Cu₄AgZn₂ (space group #71); r2SCAN meta-GGA; free-carrier plasma frequency 7.58 eV; rms Fermi velocity ⟨v_F²⟩^(1/2) 10.2 ×10⁵ m/s; ρλ 9.07 ×10⁻¹⁶ Ω m²; ωp,min 6.33 eV; maximum plasma energy ħω_p 8.38 eV; product of resistivity and electron mean free path along the most favourable axis 7.56 ×10⁻¹⁶ Ω m²